DFT results

monoclinic Np3HfZr2N6 (C2/m) / r2SCAN meta-GGA / resistivity times mean free path along worst axis: 36.6 ×10⁻¹⁶ Ω m²
monoclinic Hf2V4Ga3C3 (C2/c) / r2SCAN meta-GGA / resistivity times mean free path along worst axis: 44.5 ×10⁻¹⁶ Ω m²